HSE06 gives P on C's site next to S on C's site in C [Fd-3m] a metastable trap level E<sub>t</sub> − E<sub>v</sub> (+1/0) of 3.98 eV, a metastable donor ionization energy (+1/0) of 1.32 eV, a metastable acceptor ionization energy (0/−1) of 3.72 eV and a metastable trap depth E<sub>c</sub> − E<sub>t</sub> (0/−1) of 1.59 eV. r2SCAN predicts that Sc on Ga's site next to interstitial Ga in wurtzite GaN [P63mc] (remark: Sc_Ga–Ga_i(+1) has rearranged away from the named sites; the host may rearrange around Sc_Ga–Ga_i(0)) has a metastable trap level E<sub>t</sub> − E<sub>v</sub> (+1/0) of 2.52 eV.